Simulation summary

Calculations on Mn2GeSe4 [I-42m] with HSE12s yield a theoretical bandgap of 2.09 eV.
Calculations on a configurationally random alloy of Sr₀.₃₅Ba₀.₆₅WO₄ [I4₁/a] with HSE06 yield a bandgap to the lowest conduction state at the zone-edge wave vector (0, 0, 1) of 6.27 eV, an Ec(k ≈ (0.36, 0.54, 0)) − E_VBM of 6.39 eV and an Ec(k ≈ (0.3, 0.06, 1)) − E_VBM of 6.50 eV.
Calculations on MgPd3Pt6 [P21/m] with r²SCAN yield a 4d-projected electron count per Pd site in the occupied bands of 9.3, an EF-referenced center of mass of the occupied Pd 4d partial DOS of -2.69 eV, a 5d-projected electron count per Pt site in the occupied bands of 9.0 and an EF-referenced center of mass of the occupied Pt 5d partial DOS of -3.20 eV.
Calculations on F on S's site in Cu6Zn3As4S12 [R3] (site 9b at 0.11 0.36 0.74) with HSE06 yield a charge-state transition level (-/0) referenced to the VBM of 0.83 eV, a charge-state transition level (-/0) under the CBM of 0.80 eV, a charge-state transition level (3-/-) referenced to the VBM of 1.45 eV and a charge-state transition level (3-/-) under the CBM of 0.18 eV.
With r²SCAN, we obtain for CdH₁₂Hg₇ [P1̄] a density of states at the Fermi level with spin-orbit coupling of 0.02 per eV per atom.
With r²SCAN, we obtain for the Zn_{Ga} defect in GaHfMgRh [F4̄3m] (on 1 of 8 sublattice sites) a density of states within about 0.4 eV of the Fermi energy of 0.443 states/eV per atom.
With r²SCAN+D3(BJ), we obtain for AlNaP₂S₅Se [P1] a maximum zone-centre phonon frequency ω_max of the modelled cell of 563.2 cm-1 and an energy relative to the composition-weighted average of NaAlP₂Se₆ and NaAlP₂S₆ in their C2 forms of 3.691 meV atom⁻¹.
Calculations on KSe₂Yb [R3̄m] with r²SCAN+rVV10 yield an EF-referenced center of mass of the occupied Se 4p partial DOS of -1.59 eV.
Calculations on Rb3Mn2F7 [I4/mmm] with r²SCAN+U yield a shortest Mn–F bond length of 2.10 Å and a shortest Rb–F bond length of 2.78 Å.
With r²SCAN, we obtain for Ba6Sr2RhAu [Fm-3m] a stiffness matrix element C11 of 29.3 GPa, a stiffness matrix element C12 of 9.6 GPa and a stiffness matrix element C44 of 8.5 GPa.
Calculations on Mn₃Ni₂O₈ [C2/m] (at T = 600 K) with r²SCAN+U yield a cutoff frequency for 50% of the phonon heat transport of 85 cm-1 and a cutoff frequency for 90% of the phonon heat transport of 220 cm-1.
With r²SCAN shifted to the HSE06 gap, we obtain for F₅ORb₂V [I4mm] a n(0) of 1.58, a high-frequency relative permittivity of 2.50, an optical constant n at 589 nm of 1.60, a static electronic birefringence of 0.136, a Δn at 589 nm of 0.150 and an Abbe number of 37.
With r²SCAN, we obtain for Ca₂O₅RhSr [Immm] an a-axis electron effective mass of 0.97 mₑ and a conduction-band effective mass along b of 46 mₑ.
Calculations on O₂SSbY [P2₁/m] with r²SCAN yield a ratio of bulk modulus to shear modulus of 2.25, a speed of sound (longitudinal) of 4.96 km s⁻¹, a transverse speed of sound of 2.62 km s⁻¹, a mean acoustic wave velocity of 2.93 km s⁻¹, a TD of 333 K and a minimum lattice thermal conductivity of 0.83 W/mK.
With r²SCAN+U, we obtain for Bi₂MnO₆Ti [Pm] a modulus of the Mn atomic spin moment with SO coupling of 4.00 μ_B.
With r²SCAN, we obtain for Cd₂SSe₄Zn₃ [Cm] a me* of 0.12 mₑ.